Sr5Pd2Au2 in Cmce / r2SCAN / product of resistivity and electron mean free path along the least favourable axis 35.2 ×10⁻¹⁶ Ω m²
BaIn3Ga in I4mm / r2SCAN / spectral width of the indefinite-permittivity range 0.12 eV / avg. Im ε_inter for λ from 800 to 2500 nm 29